Calculated properties

* (101)-oriented Ba2CdZnTe4 surface in I-42m: r2SCAN+rVV10 specific surface energy 0.47 J/m2
* CoSeCl in C2/m: rev-vdW-DF2 calculated band gap E_g 0.57 eV
* KAsSn2O6 in Amm2, at 6 gigapascals: r²SCAN calculated direct gap E_g,dir 3.368 eV
* BeCdSn2P4 in I-4, neutral P vacancy, P-rich growth conditions: r²SCAN defect formation enthalpy ΔH_f 1.70 eV